| Crystal | Space group | Functional | Minimum coincidence cell area on a diamond(001) substrate for lattice mismatch up to 2% [Å²] | Lattice-mismatch strain for the best simple fit to a diamond(001) substrate [%] |
|---|---|---|---|---|
| ZrRhGe | Pnma | r2SCAN | 152 | 10.9 |